First-principles data

[PBEsol] ThNCl (#129), temperature: 300: share of the heat-carrying phonons' scattering that is by four-phonon collisions at 300 K by the Boltzmann equation in PBEsol = 11 %, free path beyond which half of the heat is carried at 300 K by the Boltzmann equation in PBEsol = 15.1 nm